{"compound": "BiZn2SbO6", "space_group": "R3", "method": "DFT-r2SCAN", "calculated nonpolar reference bandgap [eV]": 2.72}
{"compound": "KHC4O4Cl2", "space_group": "P1", "method": "DFT-r2SCAN", "calculated nonpolar reference bandgap [eV]": 3.52}
{"compound": "LiSiON", "space_group": "Pca2_1", "method": "DFT-r2SCAN", "calculated nonpolar reference bandgap [eV]": 5.39}
{"compound": "Na3Sr3GaAs4", "space_group": "P6_3mc", "method": "r2SCAN+rVV10", "calculated nonpolar reference bandgap [eV]": 0.26}